Computed values

Compound	Symmetry	Method	Remark	Bulk over shear modulus	Longitudinal sound speed [km/s]	Transverse sound speed [km/s]	Mean sound speed [km/s]	Debye temperature [K]	Minimum lattice thermal conductivity [W/(m K)]
triclinic Ba6Nb2O11	#1	DFT-r2SCAN	-	2.33	4.83	2.52	2.82	322	0.81
cubic AgZnCr4Se8	#216	DFT-r2SCAN	metallic, and in good metals electrons carry most of the heat	3.45	4.28	1.96	2.21	237	0.59
monoclinic CuMg4Al9Si9O36	#3	DFT-r2SCAN	-	2.38	8.71	4.52	5.06	638	1.8
rhombohedral Ti3IrTe8	#166	r²SCAN+rVV10	metallic, and in good metals electrons carry most of the heat	1.78	2.75	1.56	1.73	171	0.36
monoclinic Ti2VTe4	#8	DFT-r2SCAN	-	1.58	3.88	2.27	2.52	256	0.55
monoclinic Ca2Ir2Ga3	#12	DFT-r2SCAN	metallic, and in good metals electrons carry most of the heat	2.09	4.17	2.26	2.52	278	0.67
rhombohedral Y2MgNi9	#160	DFT-r2SCAN	metallic, and in good metals electrons carry most of the heat	2.24	5.61	2.97	3.32	414	1.1
double perovskite Ba2SmSbO6	-	DFT-r2SCAN	-	1.82	5.96	3.36	3.73	445	1.1
rhombohedral RaPbF6	#148	DFT-r2SCAN	-	1.75	3.08	1.76	1.95	231	0.58
BaAgAl2Sn	I4mm	DFT-r2SCAN	metallic, and in good metals electrons carry most of the heat	1.76	4.11	2.34	2.60	264	0.57
orthorhombic SrY4S6	#63	DFT-r2SCAN	metallic, and in good metals electrons carry most of the heat	1.86	5.54	3.10	3.45	359	0.80
tetragonal VCr4Ir5	#123	DFT-r2SCAN	metallic, and in good metals electrons carry most of the heat	1.80	5.21	2.95	3.28	408	1.1